r²SCAN+U predicts that the MnSnF₄(1 1̄ 1) surface [P1̄] (outermost layer F, subsurface F and F) has a filled surface-state level above Ev of 0.17 eV and a scalar surface stress ½ Tr f (positive if tensile) of 0.1 N/m.
r²SCAN+U gives the CaWF₅(1 1 1̄) surface [C2/c] (outermost layer half a plane of W, subsurface 2 F) a filled surface-state level above Ev of 0.21 eV, an unoccupied surface-state depth (Ec − Ess) of 1.79 eV and a scalar surface stress ½ Tr f (positive if tensile) of 0.3 N/m.
r²SCAN predicts that the Ba₂UO₂(PO₄)₂(0 0 1) surface [C2/m] (outermost layer O, subsurface O and Ba) has a filled surface-state level above Ev of 0.14 eV and a scalar surface stress ½ Tr f (positive if tensile) of 0.8 N/m.
r²SCAN+U predicts that the (010) surface of Co3Cr4(PO4)6 [P-1] (ending in O (out of CrO3) over CrO2 (out of CrO3) and P) has a filled surface-state level above Ev of 0.34 eV, an unoccupied surface-state depth (Ec − Ess) of 0.50 eV and a scalar surface stress ½ Tr f (positive if tensile) of 1.5 N/m.